First-principles data

Compound & Space group & System & Theory & Remark & Result \\
\hline
α-GaPO4 & P3121 & S on O's site, site 6c at 0.13 0.73 0.8 & r2SCAN with HSE06 band edges & - & zero phonon line (electron capture at charge +1) 5.05 eV; relaxation energy (electron capture at charge +1) 1.10 eV; mean phonon energy (electron capture at charge +1) 73 meV; lower bound on the Huang Rhys factor (electron capture at charge +1) 15.1; emission peak if radiative (electron capture at charge +1) 3.95 eV \\
Ba$_{5}$Pt$_{2}$O$_{9}$ & #150 & chlorine-on-oxygen substitution ($\mathrm{Cl_{O}}$), at (x, y, z) = (0.18, 0.49, 0.03), Wyckoff 6g & r2SCAN with HSE06 band edges & - & zero phonon line (hole capture at charge -1) 1.90 eV \\
barytocalcite BaCa(CO$_{3}$)$_{2}$ & - & lithium-on-calcium substitution ($\mathrm{Li_{Ca}}$) & r2SCAN with HSE06 band edges & further charges may be stable & zero phonon line (electron capture at charge 0) 5.10 eV; relaxation energy (electron capture at charge 0) 1.10 eV; mean phonon energy (electron capture at charge 0) 73 meV; classical barrier to nonradiative capture (electron capture at charge 0) 3.63 eV; emission peak if radiative (electron capture at charge 0) 4.00 eV; emission width at 300 K (electron capture at charge 0) 0.71 eV \\
MgCd$_{2}$S$_{3}$ & #44 & sulfur on the cadmium site ($\mathrm{S_{Cd}}$) & r2SCAN with HSE06 band edges & - & zero phonon line (hole capture at charge -1) 1.93 eV; relaxation energy (hole capture at charge -1) 1.05 eV; emission peak if radiative (hole capture at charge -1) 0.88 eV; emission width at 300 K (hole capture at charge -1) 0.56 eV \\
β-Si$_{3}$N$_{4}$ & #176 & bromine-on-nitrogen substitution ($\mathrm{Br_{N}}$), Wyckoff position 2c at (1/3, 2/3, 0.25) & r2SCAN with HSE06 band edges & further charges may be stable & zero phonon line (hole capture at charge 0) 3.15 eV; relaxation energy (hole capture at charge 0) 1.07 eV; mean phonon energy (hole capture at charge 0) 74 meV; classical barrier to nonradiative capture (hole capture at charge 0) 1.01 eV; emission peak if radiative (hole capture at charge 0) 2.08 eV; emission width at 300 K (hole capture at charge 0) 0.70 eV \\
cristobalite-like GeSe$_{2}$ & #122 & selenium monovacancy ($\mathrm{V_{Se}}$) & DFT-HSE06 & - & zero phonon line (hole capture at charge -1) 1.58 eV; relaxation energy (hole capture at charge -1) 0.50 eV; mean phonon energy (hole capture at charge -1) 17 meV; lower bound on the Huang Rhys factor (hole capture at charge -1) 29.4; classical barrier to nonradiative capture (hole capture at charge -1) 0.58 eV; emission peak if radiative (hole capture at charge -1) 1.08 eV \\
BaB$_{2}$Se$_{4}$ & #9 & boron monovacancy ($\mathrm{V_{B}}$), Wyck. 4a, frac. coords. 0.31 0.14 0.59 & r2SCAN+rVV10 with HSE06 band edges & - & zero phonon line (electron capture at charge -2) 0.49 eV; relaxation energy (electron capture at charge -2) 0.70 eV; mean phonon energy (electron capture at charge -2) 27 meV; classical barrier to nonradiative capture (electron capture at charge -2) 0.02 eV \\
Ba$_{4}$La$_{3}$F$_{17}$ & #1 & zirconium-on-lanthanum substitution ($\mathrm{Zr_{La}}$), Wyck. 1a, frac. coords. 0.2 0.89 0.35 & r2SCAN with HSE06 band edges & - & zero phonon line (hole capture at charge 0) 6.38 eV; relaxation energy (hole capture at charge 0) 1.69 eV; mean phonon energy (hole capture at charge 0) 50 meV; lower bound on the Huang Rhys factor (hole capture at charge 0) 33.7; classical barrier to nonradiative capture (hole capture at charge 0) 3.26 eV; emission peak if radiative (hole capture at charge 0) 4.69 eV \\
wurtzite SiC & - & boron-on-carbon substitution ($\mathrm{B_{C}}$) & DFT-HSE06 & further charges may be stable & zero phonon line (electron capture at charge 0) 2.54 eV; relaxation energy (electron capture at charge 0) 0.38 eV; mean phonon energy (electron capture at charge 0) 87 meV; lower bound on the Huang Rhys factor (electron capture at charge 0) 4.4; classical barrier to nonradiative capture (electron capture at charge 0) 3.09 eV; emission peak if radiative (electron capture at charge 0) 2.17 eV \\
VOF$_{3}$ & #14 & oxygen on the fluorine site ($\mathrm{O_{F}}$), reduced coordinates (0.15, 0.64, 0.05), position 4e & r2SCAN+rVV10 with HSE06 band edges & - & zero phonon line (hole capture at charge -1) 3.15 eV; relaxation energy (hole capture at charge -1) 1.00 eV; mean phonon energy (hole capture at charge -1) 59 meV; lower bound on the Huang Rhys factor (hole capture at charge -1) 17.0; classical barrier to nonradiative capture (hole capture at charge -1) 1.16 eV; emission peak if radiative (hole capture at charge -1) 2.15 eV \\
ferroelectric LiTaO3 & R3c & interstitial N & r2SCAN with HSE06 band edges & - & zero phonon line (electron capture at charge +3) 3.02 eV; mean phonon energy (electron capture at charge +3) 90 meV \\
YMgAlSe4 & Imma & Ca on Y's site & r2SCAN+rVV10 with HSE06 band edges & further charges may be stable & zero phonon line (electron capture at charge 0) 1.03 eV; relaxation energy (electron capture at charge 0) 0.43 eV; mean phonon energy (electron capture at charge 0) 28 meV; lower bound on the Huang Rhys factor (electron capture at charge 0) 15.5; classical barrier to nonradiative capture (electron capture at charge 0) 0.21 eV; emission peak if radiative (electron capture at charge 0) 0.60 eV \\
WMoS4 & Amm2 & interstitial Mo & r2SCAN+rVV10 with HSE06 band edges & - & zero phonon line (hole capture at charge 0) 0.95 eV; relaxation energy (hole capture at charge 0) 0.14 eV; mean phonon energy (hole capture at charge 0) 29 meV; lower bound on the Huang Rhys factor (hole capture at charge 0) 4.8; classical barrier to nonradiative capture (hole capture at charge 0) 1.19 eV; emission peak if radiative (hole capture at charge 0) 0.81 eV \\
Ag2GaAlO4 & P-3m1 & Ga on Ag's site & r2SCAN with HSE06 band edges & further charges may be stable & zero phonon line (hole capture at charge 0) 1.24 eV; relaxation energy (hole capture at charge 0) 0.42 eV; mean phonon energy (hole capture at charge 0) 57 meV; lower bound on the Huang Rhys factor (hole capture at charge 0) 7.4; classical barrier to nonradiative capture (hole capture at charge 0) 0.39 eV; emission peak if radiative (hole capture at charge 0) 0.81 eV \\
Y$_{2}$(CN$_{2}$)$_{3}$ & #12 & silicon-on-nitrogen substitution ($\mathrm{Si_{N}}$), crystallographic site 4i, (x, y, z) = (0.31, 0, 0.67) & r2SCAN with HSE06 band edges & further charges may be stable & zero phonon line (hole capture at charge -1) 1.94 eV; relaxation energy (hole capture at charge -1) 0.70 eV; mean phonon energy (hole capture at charge -1) 48 meV; emission peak if radiative (hole capture at charge -1) 1.24 eV; emission width at 300 K (hole capture at charge -1) 0.51 eV \\
C$_{11}$H$_{10}$O$_{3}$ & #4 & nitrogen-on-oxygen substitution ($\mathrm{N_{O}}$), Wyck. 2a, frac. coords. 0.21 1.0 0.91 & r2SCAN+rVV10 with HSE06 band edges & - & zero phonon line (hole capture at charge -1) 1.65 eV; relaxation energy (hole capture at charge -1) 0.52 eV; mean phonon energy (hole capture at charge -1) 85 meV; classical barrier to nonradiative capture (hole capture at charge -1) 0.61 eV; emission peak if radiative (hole capture at charge -1) 1.12 eV; emission width at 300 K (hole capture at charge -1) 0.51 eV \\
Ca4Nb2O9 & P21/c & Cl on O's site, site 4e at 0.17 0.17 0.55 & r2SCAN with HSE06 band edges & further charges may be stable & zero phonon line (hole capture at charge 0) 4.29 eV; relaxation energy (hole capture at charge 0) 0.96 eV; mean phonon energy (hole capture at charge 0) 76 meV; lower bound on the Huang Rhys factor (hole capture at charge 0) 12.6; classical barrier to nonradiative capture (hole capture at charge 0) 2.88 eV; emission peak if radiative (hole capture at charge 0) 3.33 eV \\
Ba$_{2}$Si$_{3}$O$_{8}$ & #14 & potassium-on-barium substitution ($\mathrm{K_{Ba}}$), reduced coordinates (0.08, 0.23, 0.11), position 4e & r2SCAN with HSE06 band edges & further charges may be stable & zero phonon line (electron capture at charge 0) 4.49 eV; relaxation energy (electron capture at charge 0) 1.36 eV; mean phonon energy (electron capture at charge 0) 66 meV; lower bound on the Huang Rhys factor (electron capture at charge 0) 20.6; classical barrier to nonradiative capture (electron capture at charge 0) 1.80 eV; emission peak if radiative (electron capture at charge 0) 3.13 eV \\
RbMgAsI$_{6}$ & #149 & magnesium on the arsenic site ($\mathrm{Mg_{As}}$) & r2SCAN+rVV10 with HSE06 band edges & further charges may be stable & zero phonon line (electron capture at charge 0) 1.97 eV; relaxation energy (electron capture at charge 0) 1.24 eV; mean phonon energy (electron capture at charge 0) 14 meV; lower bound on the Huang Rhys factor (electron capture at charge 0) 86.4; classical barrier to nonradiative capture (electron capture at charge 0) 0.11 eV; emission peak if radiative (electron capture at charge 0) 0.73 eV \\
CdCON$_{2}$H$_{4}$Cl$_{2}$ & #2 & indium-on-cadmium substitution ($\mathrm{In_{Cd}}$) & r2SCAN+rVV10 with HSE06 band edges & further charges may be stable & zero phonon line (hole capture at charge -1) 3.37 eV; relaxation energy (hole capture at charge -1) 1.29 eV; mean phonon energy (hole capture at charge -1) 42 meV; lower bound on the Huang Rhys factor (hole capture at charge -1) 30.6; classical barrier to nonradiative capture (hole capture at charge -1) 0.84 eV; emission peak if radiative (hole capture at charge -1) 2.09 eV \\
Li3AlN2 & Ia-3 & C on N's site, site 24d at 0.22 0 0.25 & r2SCAN with HSE06 band edges & - & zero phonon line (hole capture at charge -1) 2.10 eV; relaxation energy (hole capture at charge -1) 0.59 eV; mean phonon energy (hole capture at charge -1) 82 meV; lower bound on the Huang Rhys factor (hole capture at charge -1) 7.2; classical barrier to nonradiative capture (hole capture at charge -1) 0.97 eV; emission peak if radiative (hole capture at charge -1) 1.51 eV \\
Au$_{3}$NbTe$_{4}$ & #215 & tellurium self-interstitial ($\mathrm{Te_{i}}$) & r2SCAN+rVV10 with HSE06 band edges & - & zero phonon line (hole capture at charge -1) 0.89 eV; relaxation energy (hole capture at charge -1) 0.07 eV; emission peak if radiative (hole capture at charge -1) 0.82 eV; emission width at 300 K (hole capture at charge -1) 0.14 eV \\
YBO$_{2}$Se & #36 & zirconium-on-yttrium substitution ($\mathrm{Zr_{Y}}$) & r2SCAN with HSE06 band edges & - & zero phonon line (hole capture at charge 0) 2.15 eV; relaxation energy (hole capture at charge 0) 0.56 eV; mean phonon energy (hole capture at charge 0) 46 meV; lower bound on the Huang Rhys factor (hole capture at charge 0) 12.1; classical barrier to nonradiative capture (hole capture at charge 0) 1.13 eV; emission peak if radiative (hole capture at charge 0) 1.59 eV \\
R-Nb$_{2}$O$_{5}$ & - & carbon-on-oxygen substitution ($\mathrm{C_{O}}$), Wyck. 2a, frac. coords. 0 0 0 & r2SCAN with HSE06 band edges & - & zero phonon line (hole capture at charge 0) 2.51 eV; relaxation energy (hole capture at charge 0) 0.72 eV; mean phonon energy (hole capture at charge 0) 84 meV; lower bound on the Huang Rhys factor (hole capture at charge 0) 8.6; classical barrier to nonradiative capture (hole capture at charge 0) 1.11 eV; emission peak if radiative (hole capture at charge 0) 1.79 eV \\
Sr$_{2}$GeO$_{4}$ & #14 & nitrogen-on-oxygen substitution ($\mathrm{N_{O}}$), reduced coordinates (0.28, 0.52, 0.06), position 4e & r2SCAN with HSE06 band edges & - & zero phonon line (hole capture at charge -1) 3.04 eV; relaxation energy (hole capture at charge -1) 1.17 eV; mean phonon energy (hole capture at charge -1) 52 meV; lower bound on the Huang Rhys factor (hole capture at charge -1) 22.7; classical barrier to nonradiative capture (hole capture at charge -1) 0.74 eV; emission peak if radiative (hole capture at charge -1) 1.87 eV \\
ZnBe2Se3 & Cc & Zn on Se's site, site 4a at 0.1 0.42 0.37 & r2SCAN with HSE06 band edges & further charges may be stable & zero phonon line (hole capture at charge 0) 1.90 eV; relaxation energy (hole capture at charge 0) 0.86 eV; mean phonon energy (hole capture at charge 0) 31 meV; classical barrier to nonradiative capture (hole capture at charge 0) 0.31 eV; emission peak if radiative (hole capture at charge 0) 1.04 eV; emission width at 300 K (hole capture at charge 0) 0.52 eV \\
Ba$_{2}$Y(CO$_{3}$)$_{2}$F$_{3}$ & #60 & fluorine monovacancy ($\mathrm{V_{F}}$), 4c site (0, 0.1, 0.25) & r2SCAN with HSE06 band edges & further charges may be stable & zero phonon line (hole capture at charge 0) 5.29 eV; relaxation energy (hole capture at charge 0) 1.16 eV; mean phonon energy (hole capture at charge 0) 48 meV; lower bound on the Huang Rhys factor (hole capture at charge 0) 24.4; classical barrier to nonradiative capture (hole capture at charge 0) 3.66 eV; emission peak if radiative (hole capture at charge 0) 4.13 eV \\
orthorhombic MgSnN$_{2}$ & - & nitrogen monovacancy ($\mathrm{V_{N}}$), Wyck. 4a, frac. coords. 0.09 0.13 0.38 & r2SCAN with HSE06 band edges & - & zero phonon line (electron capture at charge +2) 2.08 eV; relaxation energy (electron capture at charge +2) 0.56 eV; mean phonon energy (electron capture at charge +2) 41 meV; lower bound on the Huang Rhys factor (electron capture at charge +2) 13.8; classical barrier to nonradiative capture (electron capture at charge +2) 1.02 eV; emission peak if radiative (electron capture at charge +2) 1.51 eV \\
Cu2ZnGeSe2S2 & Pmn21 & Sb on Ge's site & r2SCAN with HSE06 band edges & - & zero phonon line (electron capture at charge +1) 0.84 eV; relaxation energy (electron capture at charge +1) 0.22 eV; mean phonon energy (electron capture at charge +1) 32 meV; lower bound on the Huang Rhys factor (electron capture at charge +1) 6.8; classical barrier to nonradiative capture (electron capture at charge +1) 0.45 eV; emission peak if radiative (electron capture at charge +1) 0.62 eV \\
In$_{2}$Te$_{2}$Se & #9 & nitrogen-on-tellurium substitution ($\mathrm{N_{Te}}$), Wyck. 4a, frac. coords. 0.15 0.28 0.9 & r2SCAN+rVV10 with HSE06 band edges & further charges may be stable & zero phonon line (electron capture at charge 0) 1.45 eV; relaxation energy (electron capture at charge 0) 0.31 eV; mean phonon energy (electron capture at charge 0) 21 meV; lower bound on the Huang Rhys factor (electron capture at charge 0) 15.0; classical barrier to nonradiative capture (electron capture at charge 0) 1.04 eV; emission peak if radiative (electron capture at charge 0) 1.14 eV \\
NaCuTiS$_{3}$ & #62 & niobium-on-titanium substitution ($\mathrm{Nb_{Ti}}$) & r2SCAN with HSE06 band edges & - & zero phonon line (hole capture at charge 0) 0.54 eV; relaxation energy (hole capture at charge 0) 0.21 eV; emission peak if radiative (hole capture at charge 0) 0.33 eV; emission width at 300 K (hole capture at charge 0) 0.24 eV \\
CsTbZnSe$_{3}$ & #63 & zinc on the terbium site ($\mathrm{Zn_{Tb}}$) & r2SCAN+rVV10 with HSE06 band edges & - & zero phonon line (electron capture at charge 0) 2.10 eV; relaxation energy (electron capture at charge 0) 0.83 eV; mean phonon energy (electron capture at charge 0) 16 meV; lower bound on the Huang Rhys factor (electron capture at charge 0) 52.8; classical barrier to nonradiative capture (electron capture at charge 0) 0.49 eV; emission peak if radiative (electron capture at charge 0) 1.27 eV \\